First-principles data

[r2SCAN meta-GGA] Ga3O4 in P2_1/c, monoclinic: cell volume V (Z = 4) = 404.3 Å³
[DFT-LDA] Mg3BeAl4Si4C9 in Cmcm: cell volume V (Z = 4) = 863.5 Å³
[r2SCAN+rVV10] TiHf3N4 in Pmmm, orthorhombic: cell volume V = 88.59 Å³, number of formula units Z = 1
[r2SCAN+U] brannerite-type V2ZnO6 in C2/m, monoclinic: cell volume V = 199.8 Å³, number of formula units Z = 2
[HISS] Y4Pt3Pd in P4/mmm: cell volume V (Z = 1) = 169.4 Å³
[r2SCAN meta-GGA] Ru2YP2 in I4/mmm, tetragonal: cell volume V = 155.5 Å³, number of formula units Z = 2, volume per atom = 15.55 Å³
[PET-OMat-S (machine-learned potential)] CaIr2BP in I4mm: cell volume V (Z = 2) = 156.4 Å³
[r2SCAN meta-GGA] Bi4Ga4CdSe in R3m, rhombohedral: cell volume V (hexagonal axes) = 943.5 Å³, number of formula units Z = 3